{"compound": "tetragonal Pt₂Si", "system": "+1.12% shear strain between [100] and [001]", "method": "DFT (r2SCAN)", "near-Fermi-level density of states (DOS, window half-width ≈ 0.2 eV) [states/eV per atom]": 0.236, "Fermi velocity averaged over the Fermi surface [10⁵ m/s]": 11.16, "direction-averaged Drude plasma frequency [eV]": 7.411, "orientationally averaged ρλ figure of merit [10⁻¹⁶ Ω m²]": 10.82, "strain energy [meV per atom]": 0.415, "σ_shear [GPa]": 0.747}